Simulation summary

PET-OMat-S (machine-learned potential) gives W2Ru5Ni (Amm2) a volume of the unit cell of 222.7 Å³ and a number of atoms in the cell of 16.
DFT (PBEsol) gives Al4InSb5 (Cm) a volume of the unit cell of 603.1 Å³ and a number of formula units Z of 2.
r²SCAN+rVV10 predicts that Sc6SnSb5 (C2/m) has a volume of the unit cell (Z = 2) of 604.1 Å³ and a volume per atom of 25.17 Å³.
DFT (PBEsol) predicts that AgInSe2 (C2/m) has a volume of the unit cell of 173.5 Å³ and a number of atoms in the cell of 8.
DFT (PBEsol) predicts that GaIn4MgO8 (R3m) has a volume of the unit cell (hexagonal axes) of 542.5 Å³ and a number of atoms in the cell of 42.
PET-OMat-S (machine-learned potential) gives FeMn2NiPd7Pt (Cm) a volume of the unit cell of 350.1 Å³, a number of atoms in the cell of 24 and a volume per atom of 14.59 Å³.
DFT-LDA predicts that AlGaO3 (R3c) has a volume of the unit cell (hexagonal axes, Z = 6) of 266.6 Å³.
DFT (PBEsol) predicts that LiLaTa2O6 (P4/mmm) has a volume of the unit cell (10 atoms) of 127.1 Å³ and a volume per atom of 12.71 Å³.
PET-OMAD-S (machine-learned potential) predicts that WMoRu4Rh2 (Amm2) has a volume of the unit cell of 220.6 Å³ and a number of formula units Z of 2.
DFT (r2SCAN) predicts that In2La3Sn (P-3m1) has a volume of the unit cell of 186.1 Å³ and a number of atoms in the cell of 6.
DFT (PBEsol) predicts that Ba2GeSe4 (P21/m) has a volume of the unit cell of 419.3 Å³, a number of atoms in the cell of 14 and a volume per atom of 29.95 Å³.
DFT-LDA predicts that Ti2FeN (R-3m) has a volume of the unit cell (hexagonal axes, 12 atoms) of 131.8 Å³.